Calculated properties

Compound & Space group & System & Theory & Remark & Result \\
\hline
BeNi2Si & P4/mmm & - & hybrid DFT (HSE06) & without LO-TO splitting & ω_max(Γ) 442 cm-1 \\
ZnIr2S4 & Fd-3m & mobile electrons & HSE06 with spin–orbit coupling & - & thermoelectric power at 900 K and a carrier density of 1e+18 cm⁻³ -743 μV K⁻¹; thermoelectric power at 900 K and a carrier density of 1e+19 cm⁻³ -545 μV K⁻¹; thermoelectric power at 900 K and a carrier density of 1e+20 cm⁻³ -349 μV K⁻¹; thermoelectric power at 900 K and a carrier density of 1e+21 cm⁻³ -171 μV K⁻¹ \\
Sc2TiNiCu2Al3 & Amm2 & - & DFT (r2SCAN) & - & Sc 3d contribution to N(E_F) in states per eV per Sc atom 0.61; Ti 3d contribution to N(E_F) in states per eV per Ti atom 1.43; Ni 3d contribution to N(E_F) in states per eV per Ni atom 0.28; Cu 3d contribution to N(E_F) in states per eV per Cu atom 0.12; Al 3p contribution to N(E_F) in states per eV per Al atom 0.24 \\
CsTbSiS4 & P2_12_12_1 & at 600 kelvin & r²SCAN+rVV10 & - & cubic-to-harmonic force ratio in percent at classical thermal displacements 24; percentage of the inverse lifetime of heat-carrying phonons due to four-phonon collisions 17; wave-like tunneling share of κ_L in percent 25 \\
double perovskite La2ZnPtO6 & - & p-type conduction & r²SCAN with spin–orbit coupling & - & thermoelectric power at 600 K and a carrier density of 1e+18 cm⁻³ 694 μV K⁻¹; thermoelectric power at 600 K and a carrier density of 1e+19 cm⁻³ 496 μV K⁻¹; thermoelectric power at 600 K and a carrier density of 1e+20 cm⁻³ 300 μV K⁻¹; thermoelectric power at 600 K and a carrier density of 1e+21 cm⁻³ 121 μV K⁻¹ \\
Rb2PaU2Se6 & C2/m & - & r²SCAN+rVV10 & - & calculated smallest direct band-gap energy E_g,dir 0.40 eV; calculated E_g (with SOC) 0.21 eV \\
BiSb9 & Cm & - & r²SCAN+rVV10 & - & plasma frequency ω_p 1.72 eV; rms Fermi velocity ⟨v_F²⟩^(1/2) 7.10 ×10⁵ m/s; ρλ 126 ×10⁻¹⁶ Ω m²; smallest intraband plasma frequency 1.63 eV; highest plasma frequency ω_p in any direction 1.80 eV; best-axis ρλ 121 ×10⁻¹⁶ Ω m² \\
IrPd8Pt2 & C2/m & - & DFT (r2SCAN) & - & Ir 5d contribution to N(E_F) in states per eV per Ir atom 2.19; Pd 4d contribution to N(E_F) in states per eV per Pd atom 1.13; Pt 5d contribution to N(E_F) in states per eV per Pt atom 1.40 \\
Au2MnAl & P4/mmm & - & DFT (r2SCAN) & - & bare conduction-electron plasma energy E_p 5.91 eV; minimum Drude plasma frequency over polarization directions 5.83 eV; first (lowest) plasmon energy 12.23 eV; −Re(ε)/Im(ε) at a wavelength of 633 nm 0.29; opaque-surface solar absorptance α_sol 35 %; visible transmittance T_vis at a film thickness of 10 nm 19 % \\
a-InGaHfOx (In:Ga:Hf = 56:29:15) & - & - & DFT (r2SCAN) & a learned potential made the glass & zero-frequency dielectric constant 16.782 \\
Ni3CuAl4 & P4/mmm & - & DFT (r2SCAN) & - & bulk modulus 166 GPa \\
CaBi2/AlGaAs2(001) & - & - & r²SCAN with HSE06 band edges & this method failed its lab check & Schottky barrier Φ_n 1.06 eV; Schottky barrier Φ_p 0.68 eV \\
Cs2P3 & Fmmm & p-type conduction & HSE06 with spin–orbit coupling & - & thermoelectric power at 300 K and a carrier density of 1e+18 cm⁻³ 483 μV K⁻¹; thermoelectric power at 300 K and a carrier density of 1e+19 cm⁻³ 288 μV K⁻¹; thermoelectric power at 300 K and a carrier density of 1e+20 cm⁻³ 118 μV K⁻¹; thermoelectric power at 300 K and a carrier density of 1e+21 cm⁻³ 44 μV K⁻¹ \\
BaNb4O6 & P4/mmm & double counting: fixed, bands: pbesol, kelvin: 600 & PBEsol+DMFT at 600 K with no U on the anions and a fixed double counting, paramagnetic & - & charge gap of the paramagnetic DMFT solution 0.0 eV; ratio of the DMFT effective mass to the band mass 1.11; DMFT Sommerfeld coefficient per mole of formula units 8.6 mJ/(mol K²); maximum persistent local magnetic moment along one axis in the paramagnetic state (DMFT) 0.13 Bohr magnetons; largest DMFT instantaneous on-site magnetic moment (z component) 1.588 Bohr magnetons \\
C6H9IS3 & P-1 & - & r²SCAN+rVV10 & - & E_hull 192 meV atom⁻¹; energy of cohesion 4.06 eV atom⁻¹; mass density 1.98 g/cm³; heat of formation with spin-orbit effects included 0.041 eV atom⁻¹ \\
α-Mg2V2O7 & - & H_{i} center, under the most favorable growth conditions for the defect & r²SCAN with HSE06 band edges & - & E_form at the VBM (q = +1) -2.21 eV; E_form at the VBM (q = 0) 0.64 eV; E_form at the VBM (q = -1) 6.11 eV \\
BaAs2F8 & C2/m & mobile electrons & r²SCAN with spin–orbit coupling & - & thermoelectric power at 600 K and a carrier density of 1e+18 cm⁻³ -718 μV K⁻¹; thermoelectric power at 600 K and a carrier density of 1e+19 cm⁻³ -520 μV K⁻¹; thermoelectric power at 600 K and a carrier density of 1e+20 cm⁻³ -323 μV K⁻¹; thermoelectric power at 600 K and a carrier density of 1e+21 cm⁻³ -133 μV K⁻¹ \\
Ca2Ni3PdP4 & P-4m2 & - & DFT (r2SCAN) & - & reflectance at a wavelength of 450 nm 36 %; reflectance at a wavelength of 550 nm 53 %; reflectance at a wavelength of 633 nm 59 %; reflectance at a wavelength of 650 nm 59 % \\
Pt2Si & I4/mmm & - & hybrid DFT (HSE06) & - & lowest q = 0 optical phonon frequency ν_opt (minus sign if imaginary) 140.8 cm-1 \\
ScH2Br3 & P6_3/mmc & - & r²SCAN with spin–orbit coupling & - & r2SCAN E_g w/ SOC 2.15 eV \\
SrLu2O4 & Pnma & - & hybrid DFT (HSE06) & - & calculated band gap 5.30 eV \\
Y2ScIn3Te6 & C2/m & - & HSE06 with spin–orbit coupling & - & number density of carriers of each sign without doping at 300 K 6.1e+18 cm⁻³; number density of carriers of each sign without doping at 600 K 1.8e+19 cm⁻³; number density of carriers of each sign without doping at 900 K 3.4e+19 cm⁻³ \\
Ga2InAsS3 & Cm & - & SevenNet-0 (machine-learned potential) & without LO-TO splitting & ω_max(Γ) 360 cm-1 \\
NaSnMoF6 & P-31c & - & r²SCAN+U & - & nearest-neighbour Mo–F distance 2.07 Å; nearest-neighbour Na–F distance 2.27 Å; nearest-neighbour Sn–F distance 2.41 Å \\
B11 TiAu & P4/nmm & - & DFT (r2SCAN) & - & percent expansion of the a axis for 1% volume expansion 0.34; percent expansion of the c axis for 1% volume expansion 0.33 \\
SrAl2Sb2O7 & R32 & - & r²SCAN shifted to the HSE06 gap & - & index of refraction at 589 nm for light polarized perpendicular to the c-axis 1.91; refractive index for 589 nm light polarised parallel to the c-axis 1.79 \\
La3VO6 & Cmc2_1 & (100) surface, top layer half a layer of O, then La, half a layer of O and LaVO2 & r²SCAN+U & - & onset of empty surface states below the bulk CB edge 0.23 eV; direction-averaged surface stress (tensile positive) 0.3 N/m \\
WPt2 & Immm & P = 8 GPa & rev-vdW-DF2 & - & electronic density of states near the Fermi level (within about 0.2 eV) 0.544 states/eV per atom; average electron speed at the Fermi level 5.782 10⁵ m/s \\
LuWN2 & Pnma & - & r²SCAN+rVV10 & - & bulk modulus 270 GPa \\
Cu3InTe4 & P-4m2 & - & r²SCAN+rVV10 & - & mean Bader atomic volume of copper 16.5 Å³; mean Bader atomic volume of indium 24.4 Å³; mean Bader atomic volume of tellurium 35.6 Å³ \\
Ba3AlP3 & Cmce & - & DFT (r2SCAN) & - & heat of formation -1.24 eV atom⁻¹ \\
PbFCl-type YSF & - & N_{S} center, under the most favorable growth conditions for the defect & r²SCAN with HSE06 band edges & - & E_form at the VBM (q = +1) 1.65 eV; E_form at the VBM (q = -1) 3.43 eV \\